Computed values

- Mg2Pt3Ge2 (space group R3m): r2SCAN meta-GGA ratio of absorption cross-section to particle volume for a small sphere suspended in water at wavelengths of 400 to 700 nm 20 μm²/μm³, ratio of absorption cross-section to particle volume for a small sphere suspended in water at wavelengths of 700 to 1350 nm 4.7 μm²/μm³